DFT results

AlMgNiSc (space group C2/m) was studied in r2SCAN, where its cell volume V equals 277.0 Å³ and its number of formula units Z equals 4. Within PET-OMat-S (machine-learned potential), Bi2Li3Nd (space group P-3m1) is found to have a volume of the conventional unit cell of 143.5 Å³, a number of atoms in the cell of 6 and a volume per atom of 23.92 Å³. TiTaGe2Si2 (space group C2) was studied in r2SCAN, where its unit cell volume (Z = 2) equals 180.7 Å³. Within PET-MAD-S 1.6 (machine-learned potential), CNV2 (space group P4/mmm) is found to have a unit-cell volume of 35.15 Å³ and a number of formula units Z of 1. Within PBE, zincblende HgSe is found to have a unit-cell volume (Z = 4) of 246.1 Å³. AlGaMgO4 (space group P4122) was studied in r2SCAN, where its unit cell volume (28 atoms) equals 269.6 Å³. Within HSE06, Si2Ta3V3 (space group R32) is found to have a volume of the conventional unit cell (hexagonal axes) of 354.6 Å³ and a number of formula units Z of 3. Ag2CaCuF8 (space group I-4) was studied in SevenNet-l3i5 (machine-learned potential), where its unit cell volume equals 325.1 Å³ and its number of atoms in the cell equals 24. stibnite-type Bi2S3 was studied in SevenNet-0+D3(BJ) (machine-learned potential), where its unit cell volume equals 476.9 Å³, its number of formula units Z equals 4 and its volume per atom equals 23.84 Å³. Within r2SCAN, Cd3MgPd12 (space group Im-3m) is found to have a unit cell volume of 503.0 Å³ and a number of atoms in the cell of 32. Within CHGNet 0.3.0 (machine-learned potential), ClCu3S3Te (space group R3m) is found to have a cell volume V (hexagonal axes, Z = 3) of 491.6 Å³. FeSe2Zn (space group P-4m2) was studied in rVV10 (remark: not the ground state), where its unit cell volume equals 89.92 Å³ and its number of formula units Z equals 1. Within vdW-DF-cx, Sm(OH)F2·H2O (space group Cm) is found to have a conventional cell volume of 173.6 Å³, a number of atoms in the cell of 16 and a volume per atom of 10.85 Å³. Within HSE06, 2H-GeSi is found to have a unit-cell volume of 85.46 Å³ and a number of formula units Z of 2. AlGaSe2 (space group Cm) was studied in SCAN+rVV10 (remark: doubtful: the cell isn't fully relaxed), where its unit-cell volume (24 atoms) equals 595.2 Å³. Within MEAM (force field), hcp Co is found to have a cell volume (2 atoms) of 22.10 Å³.